Calculated properties

Crystal, Space group, System, Method, Result
Co4Cu2PdPt, P4/mmm, -, PBEsol+DMFT, γel 218.48 mJ/(mol K²)
Ag2Al2SSe3, C2, -, r²SCAN, average linear thermal expansion coefficient at room temperature 5.460 ×10⁻⁶ K⁻¹; heat-capacity-weighted average of the mode Grüneisen parameters at room temperature 0.575; isobaric heat capacity at room temperature 182.96 J/(mol K); S_298.15 289.36 J/(mol K)
CrIrNiV, Pmmm, -, r²SCAN, distance to the convex hull 57 meV/atom; cohesive energy (E_coh) 5.25 eV atom⁻¹; DOS at EF 0.79 per eV per atom; bare Sommerfeld coefficient 7.40 mJ/(mol K²); theoretical density 11.65 g cm⁻³; formation energy with SOC -0.264 eV atom⁻¹
Ga3RhY2, P63/mmc, "(10-10) surface plane, 4.7 Å thick film", PBEsol+DMFT, γel 14.226 mJ/(mol K²)